tetragonal Sc2MoO6 (space group P42/mnm) by PBEsol's harmonic phonons => fixed-lattice zero-point renormalisation (ZPR) of the bandgap -459 meV, band gap renormalization at 300 K (fixed lattice) -500 meV